First-principles data

Ba5Al6O14 (Cmc21) / r2SCAN, harmonic, at constant volume / harmonic heat capacity at 298 K by r2SCAN: 462 J/(mol K)
Cd₃HgS₄ (P4̄3m) / r2SCAN+rVV10, harmonic, at constant volume / harmonic heat capacity at 298 K by r2SCAN: 185.6 J/(mol K)
BaK₂O₂ (P3̄m1) / r2SCAN, harmonic, at constant volume / harmonic heat capacity at 298 K by r2SCAN: 116.5 J/(mol K)
Mn₅NiN₅ (C2/m) / r2SCAN, harmonic, at constant volume / harmonic heat capacity at 298 K by r2SCAN: 221 J/(mol K)
AgSbTeS (Pnma) / r2SCAN+rVV10, harmonic, at constant volume / harmonic heat capacity at 298 K by r2SCAN: 95.6 J/(mol K)
Hf₂N (dihafnium nitride) (P4₂/mnm) / r2SCAN, harmonic, at constant volume / harmonic heat capacity at 298 K by r2SCAN: 63.6 J/(mol K)
AlAs (aluminium arsenide), element: Al / r2SCAN+rVV10, harmonic, at constant volume / harmonic heat capacity at 298 K by r2SCAN: 43.8 J/(mol K); vs measured: heat capacity 45.8 J/(mol K) (298.15 K)
Ga₂SrAs₂O₇ (R32), element: O / r2SCAN, harmonic, at constant volume / harmonic heat capacity at 298 K by r2SCAN: 229 J/(mol K)